First-principles data

compound, symmetry, theory, E_form [eV per atom]
Ta₄V₂Ge₃C₃, C2/c, DFT-r2SCAN, -0.53